| Compound | Space group | Theory | Remark | Enthalpy of formation [eV/atom] |
|---|---|---|---|---|
| ZnAuZr₂ | I4/mmm | LDA | - | -0.45 |
| Hg₂SnGeBi₃P | P1 | r²SCAN | - | 0.13 |
| InHg₂TlBr₈ | P-1 | r²SCAN+rVV10 | - | -0.73 |
| NiFe₂B₃ | R32 | RPA@r²SCAN | - | 0.08 |
| RhHf₂Si₂ | P4/mbm | r²SCAN | - | -1.01 |
| ScAg₅F₈ | C2 | r²SCAN | - | -2.02 |
| ScHgO₂ | C2/m | HSE | - | -2.40 |
| Th₂CBr₃ | C2/m | r²SCAN+rVV10 | - | -1.53 |
| SnBaAs₂ | I-42d | r²SCAN+rVV10 | - | -0.74 |
| AgBi₂Sc₃Se₈ | R3m | BEEF-vdW | - | -1.04 |
| W₂BiErO₉ | Pnma | r²SCAN0 | - | -2.46 |
| YGeNO₂ | Imma | MACE-MPA-0 (machine-learned potential) | - | -1.85 |
| In₃Co₂Zr₃ | P-62m | r²SCAN | - | -0.40 |
| SnAl₂Mn | P1 | r²SCAN | - | -0.14 |
| TaKF₆ | Fm-3m | SCAN | doubtful: it includes the strain energy of another functional's geometry | -3.44 |
| AlFe₂Ge | Fm-3m | SevenNet-0 (machine-learned potential) | - | -0.29 |